Computed values

Compound, Space group, Method, Remark, Result, measured
LiHgCl₃, Pnma, r²SCAN+rVV10, -, calculated density 4.46 g/cm³; formation energy with respect to competing phases 67 meV/atom; energy of cohesion 2.55 eV/atom, -
Y2Te2Se, R-3m, optB86b-vdW, -, calculated density 5.43 g/cm³; formation energy with respect to competing phases 89 meV/atom, -
Mn5PtAs2, C2, r²SCAN+rVV10, -, calculated density 8.33 g/cm³; formation energy with respect to competing phases 110 meV/atom; energy of cohesion 4.06 eV/atom; electronic DOS g(E_F) 0.43 per eV per atom, -
amorphous Si₀.₅₂Al₀.₂₈Ge₀.₂O₁.₈₆, -, r²SCAN+rVV10, a learned potential made the glass, mass density (ρ) 2.68 g/cm³, -
AuZn5, Amm2, r2SCAN meta-GGA, -, calculated density 9.870 g/cm³; mean nearest-neighbour (NN) spacing 2.667 Å; unit-cell parameter a 4.268 Å; unit cell dimension b 2.867 Å; c-axis length 14.40 Å; minimum nearest-neighbour distance for Au 2.695 Å, -
amorphous Hf₀.₇₉Sr₀.₂₁O₁.₇₉, -, r²SCAN+rVV10, a learned potential made the glass, mass density (ρ) 8.382 g/cm³; elastic modulus (E) 117.502 GPa; average cation CN 6.521; average nearest-neighbor bond length 2.219 Å; formation energy -3.666 eV/atom, -
Ag2FeSnSe4, Pmn21, r²SCAN+rVV10, -, calculated density 5.67 g/cm³; formation energy with respect to competing phases 46 meV/atom; energy of cohesion 3.47 eV/atom, -
quadruple perovskite YCu₃Cr₄O₁₂, -, r²SCAN+U, -, calculated density 5.90 g/cm³; formation energy with respect to competing phases 7 meV/atom; electronic DOS g(E_F) 0.15 per eV per atom, -
GaP₆N₁₁, Cm, r²SCAN+rVV10, -, calculated density 3.80 g/cm³; formation energy with respect to competing phases -35 meV/atom; energy of cohesion 4.81 eV/atom, -
Ca₄InGe, C2/c, r2SCAN meta-GGA, -, calculated density 3.07 g/cm³, -
"amorphous Al-N (50 at.% N, balance Al)", -, r²SCAN+rVV10, a learned potential made the glass, ρ 3.12 g/cm³, -
TaSn₂, P6₄22, DFT (PBEsol), -, calculated density 11.49 g/cm³; mean nearest-neighbour (NN) spacing 2.898 Å; unit-cell parameter a 5.327 Å; c-axis length 7.377 Å; mean bond length between the Ta site and its 10 nearest neighbours 3.005 Å, -
LaBi3Ni4O12, P1, r²SCAN+U, -, calculated density 8.38 g/cm³; formation energy with respect to competing phases 36 meV/atom, -
Nb4Mo3Ge, Im-3m, r2SCAN meta-GGA, -, calculated density 9.11 g/cm³; formation energy with respect to competing phases 105 meV/atom; energy of cohesion 5.96 eV/atom; electronic DOS g(E_F) 0.44 per eV per atom, -
Rb₂CdGeO₄, I-4, DFT (PBEsol), -, calculated density 4.914 g/cm³; mean nearest-neighbour (NN) spacing 2.096 Å; unit-cell parameter a 6.045 Å; c-axis length 7.767 Å; mean bond length between the Rb site and its 4 nearest neighbours 2.857 Å, -
Cs₈Na₂Pb₂(N₃)S₆, P-1, r2SCAN meta-GGA, -, calculated density 3.92 g/cm³; energy of cohesion 3.12 eV/atom, -
Sr₇LaPt₂, Cmmm, r2SCAN meta-GGA, -, calculated density 4.22 g/cm³; formation energy with respect to competing phases 15 meV/atom; energy of cohesion 3.27 eV/atom; electronic DOS g(E_F) 0.71 per eV per atom, -
amorphous Si₀.₆₅Sr₀.₃₅O₁.₆₅, -, r²SCAN+rVV10, a learned potential made the glass, mass density (ρ) 3.22 g/cm³, -
amorphous Al₀.₈₂Ti₀.₁₃Ta₀.₀₅O₁.₆₂, -, r²SCAN+rVV10, a learned potential made the glass, mass density (ρ) 3.71 g/cm³, -
amorphous Ca₀.₃₆B₀.₃₅Al₀.₂₉O₁.₃₂, -, r²SCAN+rVV10, a learned potential made the glass, mass density (ρ) 2.717 g/cm³; elastic modulus (E) 68.6 GPa; average cation CN 4.60; average nearest-neighbor bond length 1.997 Å; formation energy -3.06 eV/atom, -
Zr3SnO8, P-43m, r2SCAN meta-GGA, -, calculated density 6.41 g/cm³; formation energy with respect to competing phases 48 meV/atom; energy of cohesion 6.81 eV/atom, -
BeAg₂PbTe₃Se, P1, r2SCAN meta-GGA, -, calculated density 6.267 g/cm³; mean nearest-neighbour (NN) spacing 2.486 Å; unit-cell parameter a 6.236 Å; unit cell dimension b 6.313 Å; c-axis length 7.425 Å; mean bond length between the Pb site and its 4 nearest neighbours 2.859 Å, -
Fe₁₁Si₅, Pm-3m, r2SCAN meta-GGA, -, calculated density 7.39 g/cm³; formation energy with respect to competing phases 64 meV/atom; energy of cohesion 4.83 eV/atom; electronic DOS g(E_F) 0.53 per eV per atom, -
rutile vanadium dioxide, P4₂/mnm, DFT (PBEsol), -, calculated density 4.768 g/cm³; mean nearest-neighbour (NN) spacing 1.905 Å; unit-cell parameter a 4.538 Å; c-axis length 2.805 Å; mean bond length between the V site and its 6 nearest neighbours 1.910 Å, "density 4.65 g/cm³ (C4 (rutile type)), a = 4.54 Å (rutile, X-ray diffraction)"
BaY₂O₄ (barium yttrium oxide), Pnma, r2SCAN meta-GGA, -, calculated density 5.77 g/cm³; formation energy with respect to competing phases -29 meV/atom; energy of cohesion 6.68 eV/atom, -
AgZn₂AlO₄, Pmn2₁, r2SCAN meta-GGA, -, calculated density 5.61 g/cm³; formation energy with respect to competing phases 72 meV/atom; energy of cohesion 4.43 eV/atom, -
amorphous Ga₀.₇₅Zn₀.₂₅O₁.₃₈, -, r²SCAN+rVV10, a learned potential made the glass, mass density (ρ) 5.183 g/cm³; elastic modulus (E) 104.019 GPa; average cation CN 4.414; average nearest-neighbor bond length 1.907 Å; formation energy -1.908 eV/atom, -
CaMnTiN₃, P4/nmm, r2SCAN meta-GGA, -, calculated density 3.92 g/cm³; formation energy with respect to competing phases 130 meV/atom; energy of cohesion 5.22 eV/atom, -
Ra₂PO₂N₂H, P2₁2₁2₁, r²SCAN+D4, -, calculated density 7.20 g/cm³; formation energy with respect to competing phases 23 meV/atom, -
amorphous Hf₀.₈Ti₀.₂Ox, -, r²SCAN+rVV10, a learned potential made the glass, mass density (ρ) 8.43 g/cm³, -
"amorphous boron aluminum oxynitride (Al/(B+Al) = 0.32, N/(N+O) = 0.38)", -, r²SCAN+rVV10, a learned potential made the glass, mass density (ρ) 2.454 g/cm³; elastic modulus (E) 106.857 GPa; average cation CN 3.464; average nearest-neighbor bond length 1.587 Å; formation energy -2.040 eV/atom, -
In3SeS3, I-43m, r2SCAN meta-GGA, -, calculated density 5.30 g/cm³; formation energy with respect to competing phases 72 meV/atom; energy of cohesion 3.32 eV/atom; electronic DOS g(E_F) 0.27 per eV per atom, -